Calculated properties

1. NbGaGe (space group Fdd2, orthorhombic): r²SCAN+rVV10 unit-cell volume (24 atoms) 387.1 Å³